First-principles data

Within PBEsol, Cu2 Rh3 (R3̄m, #166) is found to have a unit cell volume (hexagonal axes, 15 atoms) of 192.0 Å³ and a volume per atom of 12.80 Å³. Within r²SCAN, Ca2 Lu1 Ni7 P3 (I4̄m2, #119) is found to have a unit cell volume of 376.3 Å³ and a number of formula units Z of 2. Ir2 Mg1 Sn2 (P3̄m1, #164) was studied in r²SCAN, where its unit cell volume equals 94.01 Å³ and its number of atoms in the cell equals 5. Within r²SCAN, Ac5RuS4 (P63/mmc) is found to have a unit cell volume (20 atoms) of 580.2 Å³. Os2BC3 (Fmm2) was studied in PBEsol, where its unit-cell volume equals 461.1 Å³, its number of formula units Z equals 8 and its volume per atom equals 9.606 Å³. Zr2Pt2Se7Te (P3m1) was studied in LDA, where its volume of the unit cell (12 atoms) equals 267.5 Å³ and its volume per atom equals 22.29 Å³. Li7 Rh1 Ru1 (P3m1, #156) was studied in r²SCAN, where its cell volume V (Z = 1) equals 126.2 Å³. Cd1 Ga4 Sb4 Se1 (R3m, #160) was studied in PBEsol, where its cell volume (hexagonal axes, 30 atoms) equals 855.5 Å³ and its volume per atom equals 28.52 Å³. ScHfAs (P4/nmm) was studied in PBEsol, where its unit cell volume (Z = 2) equals 116.0 Å³. Within PET-OMat-S (machine-learned potential), cubic CaF₂ is found to have a unit-cell volume (12 atoms) of 167.9 Å³. Na3Ti14N18 (P-31m) was studied in r²SCAN, where its cell volume V (Z = 1) equals 357.7 Å³. B2 Fe2 Pt1 (P4/mbm, #127) was studied in SevenNet-l3i5 (machine-learned potential), where its unit cell volume equals 99.47 Å³, its number of atoms in the cell equals 10 and its volume per atom equals 9.947 Å³. Within PBEsol, Cu1 Nb1 Ru1 (I4mm, #107) is found to have a unit-cell volume (Z = 2) of 85.72 Å³ and a volume per atom of 14.29 Å³. Ag1 Al1 Cu1 Pt1 (Pmmm, #47) was studied in HSE06, where its volume of the conventional unit cell equals 58.22 Å³, its number of formula units Z equals 1 and its volume per atom equals 14.55 Å³. calcite-type AlBO₃ was studied in PBE, where its cell volume V (hexagonal axes, Z = 6) equals 245.1 Å³ and its volume per atom equals 8.170 Å³. Within r²SCAN, Mn2 N1 Ti4 (Fd3̄m, #227) is found to have a volume of the conventional unit cell of 1518 Å³ and a number of atoms in the cell of 112.